Simulation summary

According to r2SCAN+U, rhombohedral TiMnO3 (R3c, #161) has an average volume of manganese atoms by Bader partitioning of 9.9 Å3, an average volume of titanium atoms by Bader partitioning of 7.0 Å3 and an average volume of oxygen atoms by Bader partitioning of 12.3 Å3. At the r2SCAN+rVV10 level, orthorhombic GaNaCl4 (P2_12_12_1, #19) shows an average volume of sodium atoms by Bader partitioning of 9.9 Å3, an average volume of gallium atoms by Bader partitioning of 10.5 Å3 and an average volume of chlorine atoms by Bader partitioning of 31.8 Å3. According to r2SCAN, orthorhombic PdRhNiTi (Pmmm, #47) has an average volume of titanium atoms by Bader partitioning of 9.1 Å3, an average volume of nickel atoms by Bader partitioning of 12.0 Å3, an average volume of rhodium atoms by Bader partitioning of 16.5 Å3 and an average volume of palladium atoms by Bader partitioning of 16.1 Å3. According to r2SCAN, triclinic Ir3MgLa5O16 (P-1, #2) has an average volume of lanthanum atoms by Bader partitioning of 17.6 Å3, an average volume of magnesium atoms by Bader partitioning of 4.5 Å3, an average volume of iridium atoms by Bader partitioning of 10.8 Å3 and an average volume of oxygen atoms by Bader partitioning of 12.2 Å3.